Computed values

[DFT (r2SCAN)] barium indium iridium oxide (Ba₂InIrO₆) in C2/m, (001) surface plane, terminated by half a layer of In, with O beneath, from the bulk band edges: surface ionization energy = 4.5 eV
[r2SCAN+DMFT at 600 K with a fixed double counting, paramagnetic] Co-Rh-Bi compound Co₃RhBi₄ in P3̄m1, double counting: fixed, bands: r2scan, kelvin: 600: paramagnet's gap by DMFT = 0.0 eV, paramagnet's largest lasting local moment along one axis by DMFT = 0.67 μB, largest instantaneous local moment along one axis by DMFT = 1.50 μB
[DFT (r2SCAN)] Pd9AuAl2 in P4/mmm: resistivity times mean free path along worst axis = 14.3 ×10⁻¹⁶ Ω m²
[r2SCAN+rVV10] C₁₄H₁₇ClN₂O₃ in P1̄: hole mass (at 4° from c) = 3.1 m_e, hole mass (at 7° from a) = 28 m_e
[r2SCAN shifted to the HSE06 gap] CdRhTeO₆ in P3̄1c: calculated onset above band gap = 0.08 eV, onset of direct absorption at 10 per μm = 1.74 eV, direct absorption at 589 nm = 32 per μm, efficiency of an ideal solar cell 0.5 μm thick by direct absorption = 22.8 %
[DFT (r2SCAN)] calcium manganese nitride (CaMnN₂) in Pnma: shear modulus = 53.0 GPa, Young's modulus = 134 GPa, Poisson ratio = 0.26, density = 4.02 g/cm³, hydrostatic bulk modulus = 93.3 GPa, universal anisotropy index = 0.28
[DFT (r2SCAN)] magnesium palladium copper hydride (MgPd₂CuH) in P4/mmm: permittivity at 633 nm (ε1) = -5.1, permittivity at 633 nm (ε2) = 22
[DFT (LDA)] MoIrGe in F-43m, on the lattice of TiIrGe: calculated band gap = 0.0 eV
[DFT (r2SCAN)] Y₂Ru₂Si₂C in C2/m: states at the Fermi level per eV per atom of its element (Y 4d) = 0.53, states at the Fermi level per eV per atom of its element (Ru 4d) = 0.50, states at the Fermi level per eV per atom of its element (Si 3p) = 0.25, states at the Fermi level per eV per atom of its element (C 2p) = 0.14
[r2SCAN+rVV10] rubidium manganese arsenide (RbMnAs) in P4/nmm: bulk over shear modulus = 1.52, longitudinal sound speed = 3.39 km/s, transverse sound speed = 2.01 km/s, mean sound speed = 2.23 km/s, Debye temperature = 224 K, minimum lattice thermal conductivity = 0.47 W/(m K)
[r2SCAN+rVV10 with HSE06 band edges] CaO(100) [Fm3̄m] on top of TlCl(100) [Pm3̄m]: valence offset (film less substrate) = -0.25 eV, conduction offset (film less substrate) = 2.80 eV
[r2SCAN+U+rVV10] Cu2AsF6 in C2/c: field gradient Vzz (Cu) = -9.08 ×10²¹ V/m², field gradient's asymmetry (Cu) = 0.03, quadrupole coupling size (Cu) = 48.3 MHz, highest NQR line (Cu) = 24.2 MHz, field gradient Vzz (As) = -25.6 ×10²¹ V/m², field gradient's asymmetry (As) = 0.14
[AM05] Hf₄InPC₂ in P6̄m2: volume = 16 Å³/atom
[DFT-PBEsol] Ca-Y-Cu-Zn compound CaYCuZn in F4̄3m: density of states within about 0.2 eV of the Fermi level = 0.622 states/eV per atom, mean Fermi velocity = 4.670 10⁵ m/s, shear modulus (Hill average) = 30.32 GPa, Young's modulus (Hill average) = 77.24 GPa, elastic constant C11 = 88.11 GPa, elastic constant C12 = 41.35 GPa
[hybrid DFT (HSE06)] C16H24O6 in P-1: calculated band gap = 4.3 eV
[PET-OMAD-S (machine-learned potential)] yttrium gallium selenide (Y₃GaSe₂) in Immm, (001) biaxial strain, ε_∥ = +2%, ε_⊥ = 0: lowest optical phonon at the zone centre (negative if imaginary) = 87.51 cm⁻¹
[DFT (r2SCAN)] V5Si3 on Si(110), with segregated B: interface energy = 1.27 J/m²
[DFT (r2SCAN)] Ca-Al compound Ca₂Al in I4/mmm: energy above hull = 55 meV/atom, cohesive energy = 2.74 eV/atom, density = 1.90 g/cm³
[hybrid DFT (HSE06)] GaZrCN in R3m: energy of formation = -0.4 eV/atom
[DFT (r2SCAN)] uranium rhodium silicide (URh₆Si₄) in P6̄m2: site moments (U) = 2.03 μB
[DFT (r2SCAN)] strontium germanide (Sr₂Ge₃) in Cmcm: colour CIELAB (L*) = 68, colour CIELAB (a*) = 8, colour CIELAB (b*) = -2, colour CIELAB (C*) = 9
[HSE06 + SOC] Cd₀.₀₆₂₅Zn₀.₉₃₇₅Te/GaSb heterostructure on a (110) GaSb substrate: hole barrier from the first layer into the second = -0.777 eV, calculated first layer's gap = 1.912 eV, calculated second layer's gap = 0.593 eV
[r2SCAN+rVV10] amorphous Ge₁₆Si₄₄Te₁₄Se₂₆ (at.%) (remark: a learned potential made the glass; this method failed its lab check; its conductivities tend to be low): Allen-Feldman thermal conductivity at 300 K = 0.203 W/(m K), thermal diffusivity at 300 K = 0.146 mm²/s
[DFT (r2SCAN)] Ti5Ta5Nb2 in P-1: states at the Fermi level = 1.52 per eV per atom